{"compound": "SrCo(CO3)2(0 1 1)", "space_group": "No. 2", "system": "O termination above O and C", "method": "r²SCAN+U", "m_loc of the uppermost Co sites [μB]": 2.60}
{"compound": "cesium lead bismuth telluride (CsPbBiTe3)", "space_group": "No. 11", "method": "r²SCAN+rVV10", "E_above_hull [meV per atom]": 56, "atomisation energy per atom [eV per atom]": 2.93, "ρ_calc [g/cm^3]": 6.36, "formation energy with SOC [eV per atom]": -0.545}
{"compound": "P21/c La2Si2O7(011) on Pmc21 AlGaN2(100) [wurtzite (11-20)]", "method": "r²SCAN+rVV10", "ideal work of separation [J/m2]": 1.51, "shortest interatomic distance across the interface [Å]": 1.88, "interface dipole barrier [eV]": -3.26}
{"compound": "sodium cobalt ruthenium chloride (NaCoRuCl6)", "space_group": "No. 5", "method": "r²SCAN+U", "E_above_hull [meV per atom]": 14, "ρ_calc [g/cm^3]": 3.20}